{"formula": "NiAl3O4(OH)4", "sg": "No. 2", "xc": "r2SCAN+U", "remark": "the magnetic order is undecided", "M_tot [μB per formula unit]": 1.00}
{"formula": "Re2C", "sg": "No. 194", "xc": "rev-vdW-DF2", "net moment per formula unit [μB]": 0.00}
{"formula": "MnCuSeAt", "sg": "No. 156", "xc": "r2SCAN+rVV10", "total magnetic moment per formula unit [μB]": 0.00}
{"formula": "NaTl2FeF6", "sg": "No. 225", "xc": "r²SCAN", "remark": "other calculations of this phase find no net moment", "magnetic moment [μB/formula unit]": 5.0}
{"formula": "PdFe", "sg": "No. 221", "xc": "BLYP", "remark": "not the ground state", "net moment per formula unit [μB]": 3.44}
{"formula": "RuCd8Sn7Sb8As8", "sg": "P1", "xc": "r2SCAN+rVV10", "magnetic moment [μB/formula unit]": 0.00}
{"formula": "Cu2RhBr6", "sg": "No. 148", "xc": "r2SCAN+D3(BJ)", "remark": "another spin order may be lower", "total spin moment [μB per formula unit]": 1.00}
{"formula": "CuZn2AlS4", "sg": "No. 82", "xc": "r²SCAN", "magnetic moment [μB per formula unit]": 0.00}
{"formula": "CoIn2GaO6", "sg": "Amm2", "xc": "r²SCAN", "remark": "the magnetic order is undecided", "magnetic moment [μB/formula unit]": 0.00}
{"formula": "Ba6In2O", "sg": "No. 225", "xc": "r²SCAN", "magnetic moment per formula unit [μB]": 0.46}
{"formula": "FeCoNiPb", "sg": "No. 216", "xc": "GGA-PBE", "remark": "another spin order may be lower", "net magnetic moment [μB per formula unit]": 4.37}
{"formula": "RaOs2B2", "sg": "No. 139", "xc": "r2SCAN+rVV10", "magnetic moment per formula unit [μB]": 0.00}
{"formula": "NaGaH4", "sg": "No. 180", "xc": "r²SCAN", "net moment per formula unit [μB]": 0.00}
{"formula": "zinc-blende MgSe", "xc": "GGA-PBEsol", "net magnetic moment [μB per formula unit]": 0.00}
{"formula": "Bi2Mg4O9", "sg": "P-3c1", "xc": "HSE", "total magnetic moment [μB/formula unit]": 0.00}
{"formula": "Ti2Co6B", "sg": "No. 225", "xc": "r²SCAN", "remark": "doubtful", "magnetic moment [μB/formula unit]": 2.92}